Calculated properties

| Crystal | Space group | Functional | Result |
|---|---|---|---|
| trigonal HfC | P3m1, #156 | rev-vdW-DF2 | volume of the conventional unit cell (6 atoms) 84.92 Å³ |
| rhombohedral AuSn2Bi | R3m, #160 | DFT (PBEsol) | volume of the conventional unit cell (hexagonal axes, Z = 3) 320.2 Å³ |
| monoclinic ScAgV2O7 | C2, #5 | DFT (r2SCAN) | volume of the conventional unit cell 302.1 Å³; number of formula units Z 2 |
| N2O4 | P-1 | r2SCAN+rVV10 | volume of the conventional unit cell (Z = 1) 74.22 Å³ |